B2 RuTi [Pm-3m, No. 221] was studied in DFT-r2SCAN, where its conventional cell volume equals 29.00 Å³ and its number of atoms in the cell equals 2.